tetragonal MnRbSb (space group P4/nmm) was studied in rMS-RPBEl (remark: not the ground state), where its volume of the conventional unit cell equals 210.2 Å³ and its number of formula units Z equals 2.
Within PET-OMat-S (machine-learned potential), tetragonal In2NTi6 (space group P4/mmm) is found to have a volume of the conventional unit cell of 147.0 Å³ and a number of formula units Z of 1.
tetragonal CHfNZr (space group P4/mmm) was studied in SevenNet-0 (machine-learned potential), where its volume of the conventional unit cell (Z = 1) equals 49.79 Å³.
rhombohedral O9Os2Ra3 (space group R-3m) was studied in r²SCAN, where its volume of the conventional unit cell (hexagonal axes, Z = 3) equals 619.9 Å³ and its volume per atom equals 14.76 Å³.
trigonal HgPt2Te3 (space group P-3m1) was studied in optB88-vdW, where its volume of the conventional unit cell (12 atoms) equals 308.6 Å³.
orthorhombic RhZn2 (space group Cmcm) was studied in PBEsol, where its volume of the conventional unit cell (12 atoms) equals 159.2 Å³ and its volume per atom equals 13.27 Å³.
BaN2 (space group C2/c) was studied in GAM, where its volume of the conventional unit cell equals 235.8 Å³ and its number of formula units Z equals 4.
Within r²SCAN, tetragonal CaIn2Pb (space group P4/mmm) is found to have a volume of the conventional unit cell (Z = 1) of 108.3 Å³ and a volume per atom of 27.08 Å³.
Within PW91, B2 AlRu (space group Pm-3m) is found to have a volume of the conventional unit cell of 27.10 Å³ and a number of atoms in the cell of 2.
wurtzite InN (space group P63mc) was studied in AM05, where its volume of the conventional unit cell equals 62.08 Å³ and its number of atoms in the cell equals 4.
orthorhombic H4NaSc (space group Cmcm) was studied in LDA (remark: doubtful: it relaxed to a cell whose proportions differ from the given one's by over 8%), where its volume of the conventional unit cell (Z = 4) equals 246.3 Å³.
cubic AlMgPdPt (space group F-43m) was studied in PBEsol, where its volume of the conventional unit cell (Z = 4) equals 234.7 Å³.
trigonal S2SeZn3 (space group P3m1) was studied in PBEsol, where its volume of the conventional unit cell equals 121.2 Å³ and its number of atoms in the cell equals 6.
monoclinic C6H7N3OS (space group P21/c) was studied in LDA, where its volume of the conventional unit cell equals 693.5 Å³ and its number of atoms in the cell equals 72.
Within vdW-DF-cx, Ir2ZnGa (space group Fm-3m) is found to have a volume of the conventional unit cell of 220.3 Å³ and a number of atoms in the cell of 16.
Within LDA, orthorhombic B3CsO5 (space group P212121) is found to have a volume of the conventional unit cell of 458.6 Å³ and a number of formula units Z of 4.
Within HSEsol, rhombohedral Ba3O4Si2Te3 (space group R3m) is found to have a volume of the conventional unit cell (hexagonal axes) of 889.2 Å³ and a number of formula units Z of 3.
Within r²SCAN, rhombohedral Ge2SiSn2 (space group R3m) is found to have a volume of the conventional unit cell (hexagonal axes) of 809.0 Å³ and a number of formula units Z of 6.
monoclinic Al2In2STe5 (space group Cm) was studied in rVV10, where its volume of the conventional unit cell equals 638.9 Å³ and its number of atoms in the cell equals 20.
orthorhombic Br4Cu2LiTl (space group I222) was studied in PET-OMAD-S (machine-learned potential), where its volume of the conventional unit cell (16 atoms) equals 424.8 Å³ and its volume per atom equals 26.55 Å³.
hexagonal BiCHf2 (space group P63/mmc) was studied in optPBE-vdW, where its volume of the conventional unit cell equals 147.9 Å³ and its number of formula units Z equals 2.
monoclinic Al2As3Ga4P3 (space group Cm) was studied in PBE, where its volume of the conventional unit cell (24 atoms) equals 533.2 Å³ and its volume per atom equals 22.22 Å³.
ilmenite BiNaO3 (space group R-3) was studied in r²SCAN, where its volume of the conventional unit cell (hexagonal axes) equals 428.7 Å³ and its number of atoms in the cell equals 30.
Within r2SCAN+rVV10, HfMoCo2Si2 (space group Pmn21) is found to have a volume of the conventional unit cell (Z = 2) of 157.4 Å³ and a volume per atom of 13.12 Å³.
monoclinic GeHfTe4 (space group Pm) was studied in rev-vdW-DF2, where its volume of the conventional unit cell equals 1130 Å³ and its number of atoms in the cell equals 36.
Pt2MgGa (space group P4/mmm) was studied in TM, where its volume of the conventional unit cell equals 59.95 Å³ and its number of atoms in the cell equals 4.
trigonal F6Fe2Li (space group P321) was studied in r²SCAN, where its volume of the conventional unit cell equals 300.0 Å³, its number of formula units Z equals 3 and its volume per atom equals 11.11 Å³.
cubic C4Ta3V (space group Pm-3m) was studied in PET-MAD-S 1.6 (machine-learned potential), where its volume of the conventional unit cell equals 85.28 Å³ and its number of formula units Z equals 1.
tetragonal BeGa4Ir6Zn (space group P4mm) was studied in PBEsol, where its volume of the conventional unit cell equals 158.0 Å³, its number of formula units Z equals 1 and its volume per atom equals 13.17 Å³.
ZnSnCl6 (space group R-3) was studied in LDA, where its volume of the conventional unit cell (hexagonal axes) equals 510.9 Å³, its number of formula units Z equals 3 and its volume per atom equals 21.29 Å³.
rock salt FRb was studied in PBEsol, where its volume of the conventional unit cell (8 atoms) equals 176.5 Å³ and its volume per atom equals 22.06 Å³.
trigonal AlGaN2 (space group P3m1) was studied in PET-OMAD-S (machine-learned potential), where its volume of the conventional unit cell (12 atoms) equals 131.2 Å³ and its volume per atom equals 10.93 Å³.